Within r²SCAN, Ba₇CaIr₂O₁₂ [#155] (remark: may be too low, without LO-TO splitting) is found to have a high-frequency edge of the phonon DOS of 562 1/cm. Within r²SCAN, Ba2YF7 [Pnma] is found to have an energy spacing of the two uppermost valence bands of 0.00 eV. Within r2SCAN+rVV10, Nb₃S₄ [#148] is found to have a magnetization M of 0.00 Bohr magnetons per atom. Within r²SCAN, FeCoSi [#189] is found to have a 3d orbital population per Fe atom (occupied states) of 6.8, a Fe 3d-band center vs. E_F (occupied states) of -2.99 eV, a 3d orbital population per Co atom (occupied states) of 8.0, a Co 3d-band center vs. E_F (occupied states) of -2.27 eV, a 3p orbital population per Si atom (occupied states) of 3.1 and a Si 3p-band center vs. E_F (occupied states) of -4.54 eV.